Calculated properties

Within DFT (r2SCAN), wolframite-type magnesium wolframate in P2/c (remark: the highest polar mode's) is found to have a transverse optical phonon frequency at the Γ point of 882 cm⁻¹.

bismuth tellurium iodide in P3m1 was studied in DFT (r2SCAN) (remark: the highest polar mode's), where its transverse optical phonon frequency at the Γ point equals 150 cm⁻¹.

Ruddlesden-Popper Sr2TiO4 in I4/mmm was studied in B3LYP (remark: the highest polar mode's), where its transverse optical phonon frequency at the Γ point equals 526 cm⁻¹.

B1 potassium iodide was studied in PET-MAD, harmonic, on a structure that the potential relaxed and DFT didn't, where its transverse optical phonon frequency at the Γ point equals 102 cm⁻¹. As measured, KI (Fm-3m) has a zone-centre TO phonon of 101 cm⁻¹ (rock-salt, single crystal, from assignment of second-order Raman spectra).

scheelite-type BaWO4 in I41/a was studied in PBE0 (remark: the highest polar mode's), where its transverse optical phonon frequency at the Γ point equals 821 cm⁻¹.

rock-salt baria was studied in r2SCAN+rVV10, where its transverse optical phonon frequency at the Γ point equals 113 cm⁻¹. Experimentally, it has a zone-centre TO phonon of 4.32 THz (rock salt, 300 K, inelastic neutron scattering).